formula & symmetry & theory & result \\
\hline
Pnma Ca2SiO4(100) with an Aea2 Si2CN4(100) overlayer & - & r²SCAN+rVV10 & work of interfacial separation 1.42 J/m²; smallest cross-interface atomic separation 1.63 angstrom; interface dipole potential 2.28 eV \\
PuC10O2N2H10Cl4 & P-1 & r²SCAN+rVV10 & C44 11.3 GPa; C55 9.2 GPa; C66 12.5 GPa; C14 -0.9 GPa; C15 6.5 GPa; C16 -0.7 GPa \\